When Sc4RuCu (No. 123) is calculated with DFT-PBEsol, the unit cell volume is 115.6 Å³, the number of atoms in the cell is 6 and the volume per atom is 19.26 Å³.
We ran BEEF-vdW on Np (No. 129) and found that its volume of the conventional unit cell is 74.46 Å³, its number of atoms in the cell is 4 and its volume per atom is 18.62 Å³.
We ran DFT (r2SCAN) on KCo2Sn2 (No. 139) and found that its volume of the conventional unit cell is 222.1 Å³ and its number of formula units Z is 2.
We ran DFT-PBE on Co2Ni2Si3Ge (No. 6) and found that its unit cell volume is 98.72 Å³ and its number of atoms in the cell is 8.